Simulation summary

With DFT (r2SCAN), we obtain for Y8GaP3Se4 in R-3m, #166 an elastic constant C11 of 147 GPa, an elastic constant C12 of 40.3 GPa, an elastic constant C13 of 51.5 GPa, an elastic constant C33 of 132 GPa, an elastic constant C44 of 65.3 GPa and an elastic constant C14 of -18.4 GPa. Calculations on HfZr2Zn3 in P4/mmm, #123 with DFT (r2SCAN) yield a shear modulus of elasticity of 53.7 GPa, an E of 140 GPa, a Poisson's ratio of 0.30, a crystal density of 8.52 g cm⁻³, a K of 119 GPa and a Ranganathan–Ostoja-Starzewski anisotropy index of 1.5. With r2SCAN+rVV10, we obtain for PbTiO3(100) [P4mm] covered by CdSe(0001)A [P6_3mc] a work of interfacial separation of 0.78 J/m2, a minimum distance across the interface d_min of 2.36 Å and an interface dipole potential step ΔV of 0.46 eV. Calculations on HgZnS2 in P3m1, #156 with DFT (LDA) yield a harmonic average of the effective mass of holes over crystal directions of 0.174 m_e, a G_VRH of 23.67 GPa, a modulus of elasticity (Hill average) of 64.07 GPa, a single-crystal elastic constant C11 of 97.86 GPa and a single-crystal elastic constant C12 of 55.39 GPa. With DFT (r2SCAN), we obtain for NbMoPd6 in Pmm2 an elastic constant C11 of 363 GPa, an elastic constant C12 of 136 GPa, an elastic constant C13 of 158 GPa, an elastic constant C22 of 384 GPa, an elastic constant C23 of 153 GPa and an elastic constant C33 of 351 GPa. Calculations on Nb3W2B6 in Cmmm, #65 with DFT (r2SCAN) yield a lightness (L*) of 77, a CIELAB a* of 2, a CIELAB b* (+ yellow, − blue) of 6 and a C* value in CIELAB color space of 6. Calculations on NiPd5Zn6 in Cmmm, #65 with DFT (r2SCAN) yield an average QTAIM charge of Ni of -0.14 e, an average QTAIM charge of Pd of -0.49 e and an average QTAIM charge of Zn of 0.43 e. Calculations on holes in Na2AuBi in Cmcm with HSE06 + spin-orbit coupling yield a thermoelectric power at 600 K and a carrier density of 1e+18 cm⁻³ of 173 μV K⁻¹, a thermoelectric power at 600 K and a carrier density of 1e+19 cm⁻³ of 354 μV K⁻¹, a thermoelectric power at 600 K and a carrier density of 1e+20 cm⁻³ of 194 μV K⁻¹ and a thermoelectric power at 600 K and a carrier density of 1e+21 cm⁻³ of 88 μV K⁻¹. Calculations on ZnIrAsO6 in P-31c, #163 with DFT (r2SCAN) yield a magnitude of the spin contribution to the iridium magnetic moment in the presence of SOC of 0.65 μB. With r2SCAN+rVV10, we obtain for C5H2N4 in Pca2_1, #29 a 2p-projected electron count per C site in the occupied bands of 2.3, a mean energy of the filled carbon 2p states measured from the valence band edge of -5.18 eV, a 1s-projected electron count per H site in the occupied bands of 0.4, a mean energy of the filled hydrogen 1s states measured from the valence band edge of -7.96 eV, a 2p-projected electron count per N site in the occupied bands of 3.6 and a mean energy of the filled nitrogen 2p states measured from the valence band edge of -3.88 eV. With r2SCANh, we obtain for TcCd11As24 in C222, #21 a net spin moment of 0.08 μ_B/atom. With DFT (r2SCAN), we obtain for orthorhombic GeS in Pnma, #62 a net spin moment of 0.00 μ_B/atom. With r2SCAN+U+rVV10, we obtain for BaMoCl6 in R-3, #148 a 5p-projected electron count per Ba site in the occupied bands of 6.0, a mean energy of the filled barium 5p states measured from the valence band edge of -11.57 eV, a 4d-projected electron count per Mo site in the occupied bands of 4.4, a 3p-projected electron count per Cl site in the occupied bands of 5.5 and a mean energy of the filled chlorine 3p states measured from the valence band edge of -2.12 eV. Calculations on CaV3O6 in P42/nmc with r2SCAN+U yield a nearest-neighbour bond length d(V–O) of 1.87 Å and a nearest-neighbour bond length d(Ca–O) of 2.32 Å. Calculations on HfRhAu2 in Pmmn, #59 with DFT (r2SCAN) yield an average interband ε₂ between 800 and 2500 nm of 25. With band alignment in G0W0 (on r2SCAN's bands), we obtain for GeSiS3(001) in P-1, #2 a surface G₀W₀ ionization energy (IE) of the lowest-energy facet of 5.92 eV and a surface electron affinity from one-shot GW of 3.48 eV. With DFT (r2SCAN), we obtain for Ba2YInO5 in Cmc2_1, #36 (300 K) a Λ_median of heat-carrying phonons of 12 nm, a median speed of heat-carrying phonons of 2.1 km s⁻¹ and a median lifetime of heat-carrying phonons of 5.9 ps. With DFT (r2SCAN), we obtain for CuV4O11 in Cm, #8 a spontaneous polarisation of 36.7 μC/cm2, an upper-bound estimate of the polarization reversal barrier Eb of 3.3 meV/atom, an upper bound to the double-well depth of the polar distortion of 3.3 meV/atom, an upper limit on the intrinsic ferroelectric switching field Esw of 2.0 MV/cm and a total-energy difference E(nonpolar reference) − E(polar) of 3.3 meV/atom. With r2SCAN+rVV10, we obtain for Ba2Sr2Bi2S in I4/mmm, #139 an EFG tensor eigenvalue Vzz for S of 3.26 ×10²¹ V/m², an EFG asymmetry parameter η at the S site of 0.00, a magnitude of e²qQ/h at the S site of 5.47 MHz and a position of the highest-frequency peak in the sulfur NQR spectrum of 2.74 MHz. Calculations on F_i in TeO2 glass with hybrid DFT (HSE06) (remark: this method failed its lab check; a learned potential made the glass) yield a standard deviation over sites of the 0/-1 transition level above the valence band edge of 0.12 eV. With DFT (PBEsol), we obtain for ScZr4In5 in P4/mmm, #123 (remark: without LO-TO splitting) a maximum zone-center phonon frequency (no LO-TO splitting) of 203 1/cm. With DFT (LDA), we obtain for Li2Ta2SeS3 in P3m1, #156 a volume per atom of 15.4 Å³ per atom. Calculations on V_Cd in Mg2CdO3 in P-3m1, #164 (Δμ at the growth limit of lowest defect ΔHf) with r2SCAN with HSE06 band edges yield a midgap formation energy of 1.57 eV. Calculations on the N_O-H_i associate in rutile GeO2 with hybrid DFT (HSE06) (remark: N_O–H_i(+6) can rearrange into a lower defect; N_O–H_i(+6) may not be converged; the host may rearrange around N_O–H_i(+6); shallow levels aren't counted) yield a maximum stable charge of 6 e.